First-principles data

Q: What does r2SCAN give for Ir2MgZr (P4/mmm)?
A: The main component Vzz of the EFG tensor at Mg is -0.05 ×10²¹ V/m², the asymmetry parameter η of the Mg EFG tensor is 0.00, the modulus of the magnesium nuclear quadrupole coupling e²Qq/h is 0.262 MHz, the highest-frequency Mg NQR line is 0.079 MHz, the main component Vzz of the EFG tensor at Zr is 2.23 ×10²¹ V/m² and the asymmetry parameter η of the Zr EFG tensor is 0.00.

Q: What does r2SCAN+rVV10 give for AgBaScSe3 (Cmcm)?
A: The main component Vzz of the EFG tensor at Sc is 1.38 ×10²¹ V/m², the asymmetry parameter η of the Sc EFG tensor is 0.11, the modulus of the scandium nuclear quadrupole coupling e²Qq/h is 7.35 MHz and the highest-frequency Sc NQR line is 1.57 MHz.

Task: estimate the r2SCAN+rVV10 result for Ba3Sb (Pnma).
Answer: main component Vzz of the EFG tensor at Sb -6.44 ×10²¹ V/m², asymmetry parameter η of the Sb EFG tensor 0.82, modulus of the antimony nuclear quadrupole coupling e²Qq/h 84.5 MHz and highest-frequency Sb NQR line 23.0 MHz

Q: What does r2SCAN give for O3Sr2Zn (Immm)?
A: The main component Vzz of the EFG tensor at Sr is 0.50 ×10²¹ V/m², the asymmetry parameter η of the Sr EFG tensor is 0.90, the modulus of the strontium nuclear quadrupole coupling e²Qq/h is 3.72 MHz, the highest-frequency Sr NQR line is 0.577 MHz, the main component Vzz of the EFG tensor at Zn is 20.6 ×10²¹ V/m² and the asymmetry parameter η of the Zn EFG tensor is 0.01.

Task: estimate the r2SCAN result for AgIn2La (Cmcm).
Answer: main component Vzz of the EFG tensor at La 4.26 ×10²¹ V/m², asymmetry parameter η of the La EFG tensor 0.06, modulus of the lanthanum nuclear quadrupole coupling e²Qq/h 21.2 MHz, highest-frequency La NQR line 4.54 MHz, main component Vzz of the EFG tensor at Ag -3.28 ×10²¹ V/m² and asymmetry parameter η of the Ag EFG tensor 0.42

Q: What does r2SCAN+rVV10 give for Cl3CsInTl (C2/m)?
A: The main component Vzz of the EFG tensor at Cs is 9.70 ×10²¹ V/m², the asymmetry parameter η of the Cs EFG tensor is 0.82, the modulus of the cesium nuclear quadrupole coupling e²Qq/h is 0.805 MHz, the highest-frequency Cs NQR line is 0.160 MHz, the main component Vzz of the EFG tensor at Tl is -11.4 ×10²¹ V/m² and the asymmetry parameter η of the Tl EFG tensor is 0.19.

Q: What does r2SCAN+rVV10 give for Cl9TaTe (P-1)?
A: The main component Vzz of the EFG tensor at Ta is 4.29 ×10²¹ V/m², the asymmetry parameter η of the Ta EFG tensor is 0.81, the modulus of the tantalum nuclear quadrupole coupling e²Qq/h is 329 MHz, the highest-frequency Ta NQR line is 65.6 MHz, the main component Vzz of the EFG tensor at Te is -26.8 ×10²¹ V/m² and the asymmetry parameter η of the Te EFG tensor is 0.04.

Task: estimate the r2SCAN result for Co2HfZr2 (P4/mbm).
Answer: main component Vzz of the EFG tensor at Hf 22.1 ×10²¹ V/m², asymmetry parameter η of the Hf EFG tensor 0.00, modulus of the hafnium nuclear quadrupole coupling e²Qq/h 1804 MHz, highest-frequency Hf NQR line 387 MHz, main component Vzz of the EFG tensor at Zr -4.64 ×10²¹ V/m² and asymmetry parameter η of the Zr EFG tensor 0.89

Task: estimate the r2SCAN result for Al5Co2Y3 (P4/mbm).
Answer: main component Vzz of the EFG tensor at Co 1.21 ×10²¹ V/m², asymmetry parameter η of the Co EFG tensor 0.05, modulus of the cobalt nuclear quadrupole coupling e²Qq/h 12.3 MHz and highest-frequency Co NQR line 2.64 MHz

Q: What does r2SCAN give for FeLa2RhSi2 (P-4m2)?
A: The main component Vzz of the EFG tensor at Rh is 0.94 ×10²¹ V/m², the asymmetry parameter η of the Rh EFG tensor is 0.00, the main component Vzz of the EFG tensor at Si is 0.42 ×10²¹ V/m² and the asymmetry parameter η of the Si EFG tensor is 0.51.

Q: What does r2SCAN give for CaYRh2Zn (Imm2)?
A: The main component Vzz of the EFG tensor at Ca is -2.53 ×10²¹ V/m², the asymmetry parameter η of the Ca EFG tensor is 0.67, the modulus of the calcium nuclear quadrupole coupling e²Qq/h is 2.49 MHz, the highest-frequency Ca NQR line is 0.509 MHz, the main component Vzz of the EFG tensor at Y is -6.29 ×10²¹ V/m² and the asymmetry parameter η of the Y EFG tensor is 0.75.

Task: estimate the r2SCAN+U result for Bi2MnO8Pd3 (P-1).
Answer: main component Vzz of the EFG tensor at Bi -31.3 ×10²¹ V/m², asymmetry parameter η of the Bi EFG tensor 0.63, modulus of the bismuth nuclear quadrupole coupling e²Qq/h 319 MHz, highest-frequency Bi NQR line 51.5 MHz, main component Vzz of the EFG tensor at Mn -2.09 ×10²¹ V/m² and asymmetry parameter η of the Mn EFG tensor 0.33

Q: What does r2SCAN give for Cm(BF4)3 (P6_3/m)?
A: The main component Vzz of the EFG tensor at B is -1.01 ×10²¹ V/m², the asymmetry parameter η of the B EFG tensor is 0.01, the modulus of the boron nuclear quadrupole coupling e²Qq/h is 0.990 MHz and the highest-frequency B NQR line is 0.495 MHz.

Q: What does r2SCAN give for FePdRh (I4mm)?
A: The main component Vzz of the EFG tensor at Fe is -0.48 ×10²¹ V/m², the asymmetry parameter η of the Fe EFG tensor is 0.00, the main component Vzz of the EFG tensor at Rh is 1.62 ×10²¹ V/m², the asymmetry parameter η of the Rh EFG tensor is 0.00, the main component Vzz of the EFG tensor at Pd is 0.44 ×10²¹ V/m² and the asymmetry parameter η of the Pd EFG tensor is 0.00.

Task: estimate the r2SCAN+U+rVV10 result for Br6CoMg2 (P-31m).
Answer: main component Vzz of the EFG tensor at Mg 0.143 ×10²¹ V/m², asymmetry parameter η of the Mg EFG tensor 0.00, modulus of the magnesium nuclear quadrupole coupling e²Qq/h 0.686 MHz, highest-frequency Mg NQR line 0.206 MHz, main component Vzz of the EFG tensor at Co 8.21 ×10²¹ V/m² and asymmetry parameter η of the Co EFG tensor 0.00

Q: What does r2SCAN give for B4CrTm (Pbam)?
A: The main component Vzz of the EFG tensor at Cr is 2.24 ×10²¹ V/m², the asymmetry parameter η of the Cr EFG tensor is 0.67, the modulus of the chromium nuclear quadrupole coupling e²Qq/h is 8.12 MHz and the highest-frequency Cr NQR line is 4.36 MHz.

Q: What does r2SCAN give for Y3Ag2Ga (P-3m1)?
A: The main component Vzz of the EFG tensor at Ga is -0.71 ×10²¹ V/m², the asymmetry parameter η of the Ga EFG tensor is 0.00, the modulus of the gallium nuclear quadrupole coupling e²Qq/h is 2.92 MHz and the highest-frequency Ga NQR line is 1.46 MHz.

Q: What does r2SCAN give for PtAg2Ga8 (C2/m)?
A: The main component Vzz of the EFG tensor at Ag is 7.78 ×10²¹ V/m² and the asymmetry parameter η of the Ag EFG tensor is 0.34.

Task: estimate the r2SCAN result for CuTi5 (P-62m).
Answer: main component Vzz of the EFG tensor at Cu 0.31 ×10²¹ V/m², asymmetry parameter η of the Cu EFG tensor 0.00, modulus of the copper nuclear quadrupole coupling e²Qq/h 1.64 MHz and highest-frequency Cu NQR line 0.820 MHz

Q: What does r2SCAN give for Ca2MgPd3Sb4 (P-4m2)?
A: The main component Vzz of the EFG tensor at Ca is 1.26 ×10²¹ V/m², the asymmetry parameter η of the Ca EFG tensor is 0.07, the modulus of the calcium nuclear quadrupole coupling e²Qq/h is 1.25 MHz, the highest-frequency Ca NQR line is 0.267 MHz, the main component Vzz of the EFG tensor at Mg is -0.34 ×10²¹ V/m² and the asymmetry parameter η of the Mg EFG tensor is 0.00.

Task: estimate the r2SCAN+rVV10 result for Bi2Mg5 (C2/c).
Answer: main component Vzz of the EFG tensor at Bi -14.1 ×10²¹ V/m², asymmetry parameter η of the Bi EFG tensor 0.35, modulus of the bismuth nuclear quadrupole coupling e²Qq/h 144 MHz and highest-frequency Bi NQR line 23.8 MHz

Q: What does r2SCAN+U+rVV10 give for Be2Cl6Cu (C2/c)?
A: The main component Vzz of the EFG tensor at Cu is -12.4 ×10²¹ V/m², the asymmetry parameter η of the Cu EFG tensor is 0.08, the modulus of the copper nuclear quadrupole coupling e²Qq/h is 65.7 MHz, the highest-frequency Cu NQR line is 32.9 MHz, the main component Vzz of the EFG tensor at Be is 0.064 ×10²¹ V/m² and the asymmetry parameter η of the Be EFG tensor is 0.97.

Q: What does r2SCAN+rVV10 give for Br6In5Tl (C2/m)?
A: The main component Vzz of the EFG tensor at Tl is -0.39 ×10²¹ V/m² and the asymmetry parameter η of the Tl EFG tensor is 0.30.

Task: estimate the r2SCAN+U+rVV10 result for Br6Tl2W (I4/m).
Answer: main component Vzz of the EFG tensor at Tl -1.86 ×10²¹ V/m², asymmetry parameter η of the Tl EFG tensor 0.01, main component Vzz of the EFG tensor at W -22.3 ×10²¹ V/m² and asymmetry parameter η of the W EFG tensor 0.00

Task: estimate the r2SCAN+rVV10 result for BiPdSb (Pmn2_1).
Answer: main component Vzz of the EFG tensor at Pd -0.73 ×10²¹ V/m², asymmetry parameter η of the Pd EFG tensor 0.06, modulus of the palladium nuclear quadrupole coupling e²Qq/h 11.6 MHz, highest-frequency Pd NQR line 3.49 MHz, main component Vzz of the EFG tensor at Bi 15.3 ×10²¹ V/m² and asymmetry parameter η of the Bi EFG tensor 0.32

Task: estimate the r2SCAN+rVV10 result for BiIn2MnS6 (P2_1/m).
Answer: main component Vzz of the EFG tensor at Bi -24.6 ×10²¹ V/m², asymmetry parameter η of the Bi EFG tensor 0.45, modulus of the bismuth nuclear quadrupole coupling e²Qq/h 251 MHz, highest-frequency Bi NQR line 41.1 MHz, main component Vzz of the EFG tensor at Mn 2.36 ×10²¹ V/m² and asymmetry parameter η of the Mn EFG tensor 0.33

Task: estimate the r2SCAN result for B36CLi3Si9 (R3m).
Answer: main component Vzz of the EFG tensor at Li -0.07 ×10²¹ V/m², asymmetry parameter η of the Li EFG tensor 0.84, modulus of the lithium nuclear quadrupole coupling e²Qq/h 0.067 MHz, highest-frequency Li NQR line 0.037 MHz, main component Vzz of the EFG tensor at C -1.18 ×10²¹ V/m² and asymmetry parameter η of the C EFG tensor 0.00

Task: estimate the r2SCAN result for CFe2Ga2Sc (P4/mmm).
Answer: main component Vzz of the EFG tensor at Sc -0.73 ×10²¹ V/m², asymmetry parameter η of the Sc EFG tensor 0.43, modulus of the scandium nuclear quadrupole coupling e²Qq/h 3.89 MHz, highest-frequency Sc NQR line 0.818 MHz, main component Vzz of the EFG tensor at Fe 3.72 ×10²¹ V/m² and asymmetry parameter η of the Fe EFG tensor 0.87

Q: What does r2SCAN give for Ga2MgPtSr (Imm2)?
A: The main component Vzz of the EFG tensor at Sr is 5.58 ×10²¹ V/m², the asymmetry parameter η of the Sr EFG tensor is 0.32, the modulus of the strontium nuclear quadrupole coupling e²Qq/h is 41.1 MHz, the highest-frequency Sr NQR line is 6.80 MHz, the main component Vzz of the EFG tensor at Mg is -1.01 ×10²¹ V/m² and the asymmetry parameter η of the Mg EFG tensor is 0.43.

Q: What does r2SCAN+rVV10 give for PdTiTe2 (P21/c)?
A: The main component Vzz of the EFG tensor at Pd is 7.29 ×10²¹ V/m², the asymmetry parameter η of the Pd EFG tensor is 0.16, the modulus of the palladium nuclear quadrupole coupling e²Qq/h is 116 MHz, the highest-frequency Pd NQR line is 34.7 MHz, the main component Vzz of the EFG tensor at Ti is 3.38 ×10²¹ V/m² and the asymmetry parameter η of the Ti EFG tensor is 0.89.

Q: What does r2SCAN give for K2EuF5 (Pnma)?
A: The main component Vzz of the EFG tensor at K is 1.37 ×10²¹ V/m², the asymmetry parameter η of the K EFG tensor is 0.85, the modulus of the potassium nuclear quadrupole coupling e²Qq/h is 2.00 MHz and the highest-frequency K NQR line is 1.11 MHz.

Q: What does r2SCAN give for SrSi2B2O8 (Pnma)?
A: The main component Vzz of the EFG tensor at Sr is 4.47 ×10²¹ V/m², the asymmetry parameter η of the Sr EFG tensor is 0.11, the modulus of the strontium nuclear quadrupole coupling e²Qq/h is 33.0 MHz, the highest-frequency Sr NQR line is 5.49 MHz, the main component Vzz of the EFG tensor at Si is 1.01 ×10²¹ V/m² and the asymmetry parameter η of the Si EFG tensor is 0.60.